{"compound": "CoAlSi", "space_group": "P21/m", "method": "r2SCAN", "bulk modulus [GPa]": 153}